DFT results

We ran BEEF-vdW on orthorhombic TiNiAl2 in No. 63 and found that its unit cell volume is 234.3 Å³ and its number of formula units Z is 4.
We ran HSE on monoclinic SnPbGe3Si3 in No. 6 and found that its cell volume V is 199.1 Å³ and its number of atoms in the cell is 8.
When rhombohedral C4Cl3CoO4Sn in No. 146 is calculated with LDA+U, the unit-cell volume (hexagonal axes) is 677.9 Å³ and the number of atoms in the cell is 39.
When tetragonal PtTeO in No. 123 is calculated with r²SCAN, the cell volume V (Z = 1) is 52.09 Å³ and the volume per atom is 17.36 Å³.
When rhombohedral Sr4N2IBr in No. 166 is calculated with r2SCAN+rVV10, the conventional cell volume (hexagonal axes) is 608.4 Å³ and the number of atoms in the cell is 24.
We ran vdW-DF-C09 on ScPt2Si2 in I4/mmm and found that its unit-cell volume is 161.0 Å³, its number of atoms in the cell is 10 and its volume per atom is 16.10 Å³.
When Cd2ZnS3 in Imm2 is calculated with GGA-PBE, the volume of the conventional unit cell is 286.9 Å³ and the number of atoms in the cell is 12.
When β-V2O5 in No. 11 is calculated with LDA+U, the cell volume V is 149.6 Å³ and the number of atoms in the cell is 14.
When B2 CuSc is calculated with MACE-MPA-0 (machine-learned potential), the unit cell volume is 34.68 Å³ and the number of atoms in the cell is 2.
We ran DFT-LDA on orthorhombic WTaSiN in No. 25 and found that its volume of the conventional unit cell is 51.57 Å³ and its number of atoms in the cell is 4.
When Ca2LaNbO6 in P4/mmm is calculated with MACE-MPA-0 (machine-learned potential), the unit cell volume is 162.2 Å³ and the number of atoms in the cell is 10.
When perovskite CaSnO3 is calculated with HSE, the unit cell volume is 246.6 Å³ and the number of atoms in the cell is 20.
When cubic UPt2In in No. 225 is calculated with DFT-LDA (remark: not the ground state), the volume of the unit cell (16 atoms) is 300.0 Å³ and the volume per atom is 18.75 Å³.
When trigonal Cd4Mg2STe5 in No. 156 is calculated with GGA-PBEsol, the conventional cell volume (12 atoms) is 384.8 Å³ and the volume per atom is 32.07 Å³.
We ran GGA-PBE on Cr2PAs in P-6m2 and found that its cell volume is 59.72 Å³ and its number of atoms in the cell is 4.
When monoclinic MnTi2S6 in No. 12 is calculated with r2SCAN+rVV10, the cell volume is 349.9 Å³, the number of atoms in the cell is 18 and the volume per atom is 19.44 Å³.
When tetragonal AgBi3As2Te2 in No. 115 is calculated with GGA-PBEsol, the conventional cell volume is 281.7 Å³, the number of formula units Z is 1 and the volume per atom is 35.22 Å³.
We ran r2SCAN+U on Pr2NiO4 in I4/mmm and found that its unit cell volume is 184.4 Å³, its number of atoms in the cell is 14 and its volume per atom is 13.17 Å³.
We ran GGA-PBEsol on tetragonal BaCu2P2 in No. 139 and found that its cell volume V (Z = 2) is 183.8 Å³.
We ran HSE06+D3(BJ) on monoclinic Sn2TeSe5S in No. 8 and found that its cell volume is 444.3 Å³ and its number of atoms in the cell is 18.
When SnGeSi2O8 in Cmm2 is calculated with SevenNet-0+D3(BJ) (machine-learned potential), the unit-cell volume is 224.7 Å³ and the number of atoms in the cell is 24.
When monoclinic Cu4SnSiS6 in No. 8 is calculated with DFT-LDA, the unit cell volume is 427.2 Å³ and the number of atoms in the cell is 24.
When tetragonal Ca38Mn7Bi15N15 in No. 123 is calculated with GGA-PBEsol, the volume of the unit cell is 1610 Å³ and the number of formula units Z is 1.
We ran rev-vdW-DF2 on cubic LiRhIn2 in No. 225 and found that its unit cell volume (16 atoms) is 277.7 Å³.
We ran HSE on orthorhombic Cs2AgAuTiS4 in No. 21 and found that its unit cell volume (18 atoms) is 510.4 Å³ and its volume per atom is 28.35 Å³.
We ran r2SCAN+rVV10 on Tc2Br3F3 in P2/c and found that its unit cell volume is 361.8 Å³ and its number of formula units Z is 2.
When trigonal ThScAu2InSn in No. 156 is calculated with r²SCAN, the volume of the unit cell (6 atoms) is 140.6 Å³.
We ran r2SCAN+U on cubic YbCu3Fe4O12 in No. 204 and found that its conventional cell volume is 398.4 Å³, its number of formula units Z is 2 and its volume per atom is 9.960 Å³.
When stannite Cu2CdSiTe4 is calculated with DFT-LDA, the cell volume (16 atoms) is 426.5 Å³ and the volume per atom is 26.66 Å³.
We ran MACE-MPA-0 (machine-learned potential) on Sn2PbSi in I-42d and found that its cell volume (Z = 4) is 523.2 Å³.
When cubic PbO in No. 225 is calculated with optB88-vdW, the volume of the unit cell is 147.1 Å³ and the number of atoms in the cell is 8.
When rock salt TaC is calculated with r²SCAN, the unit cell volume is 88.85 Å³ and the number of atoms in the cell is 8.